Computed values

Formula; Symmetry; Functional; Energy separation of the spin-split valence bands [meV]; Valence-band spin-splitting strength αv [eV Å]; Spin-splitting energy ΔE (CB) [meV]; Spin-splitting coefficient αCB [eV Å]
ScAsO4·H2O; P-1, no. 2; r²SCAN+SOC; 0.00; 0.00; 0.00; 0.00